crystal, space group, case, method, result
Sc6MoBi2, P-62m, -, DFT-r2SCAN, bare intraband plasma frequency ħω_p 1.15 eV; minimum unscreened plasma energy over polarizations 0.94 eV; energy of the lowest-lying plasmon 14.25 eV; plasmonic figure of merit −ε′/ε″ at 633 nm 0.00; absorptance averaged over the solar spectrum in the opaque limit 49 %; T_vis of a 10 nm film 30 %
orthorhombic Ca2Fe2O5, Pbam, -, r²SCAN+U, bulk modulus B0 129 GPa
tetragonal Y2Cr2O7, I41/a, -, r²SCAN+U, maximum magnetic moment on an individual atom 1.76 μ_B; magnetic polarization J 0.38 T; energetic preference for ferromagnetism over the lowest-lying alternative ordering 17 meV per magnetic atom
tetragonal In2AlSb3, I-4m2, T/K = 300, r²SCAN+rVV10, "κL ∥ a (within one 100 nm grain) 5.3 W/m-K; lattice thermal conductivity κL of an individual 100 nm crystallite along the b axis 5.3 W/m-K; single-grain lattice thermal conductivity κl (c axis, 100 nm grain) 2.7 W/m-K"
PtRh3Al4, Im-3m, on the lattice of PtNi3Al4, DFT (LDA), calculated band gap 0.00 eV
tetragonal BaLaO2Cl, P4mm, -, PET-MAD-S 1.6+D3(BJ) (machine-learned potential), lowest zone-center optical phonon frequency (negative if imaginary) 105.4 cm-1; lattice thermal conductivity (κxx + κyy + κzz)/3 at 300 K 4.956 W/m-K; in-plane (⊥ c) lattice thermal conductivity at 300 K 6.698 W/m-K; c-axis lattice thermal conductivity at 300 K 1.472 W/m-K; average κL at 300 K (isotopically pure) 4.983 W/m-K
rhombohedral ordered In0.2Ga0.8Sb, R3m, zinc substitutional on indium, "the study of a defect (r²SCAN+rVV10, against HSE06's band edges)", "energy of formation of the defect with the Fermi energy at the gap centre, in the growth limit that favours it -0.23 eV"
monoclinic Cd5ZnO6, C2/m, -, HSE06+SOC, Seebeck coefficient S of the undoped material at 600 K -574 μV K⁻¹; Seebeck coefficient S of the undoped material at 900 K -367 μV K⁻¹
tetragonal SrTcMnP2, I-4m2, -, DFT-r2SCAN, cell volume per atom 18.6 Å³ per atom
triclinic Ba4VN4, P-1, -, DFT-r2SCAN, shear modulus μ 18 GPa; Young modulus 47 GPa
tetragonal LaHf2Ir2, I4/mmm, -, DFT-r2SCAN, interband ε2 at 3 eV 12; interband ε2 at 5 eV 11
orthorhombic BaHgSe2, Pmc21, interstitial hydrogen atom, DD-RSH-CAM, E(+/-) - E_VBM 1.50 eV; E_CBM - E(+/-) 0.40 eV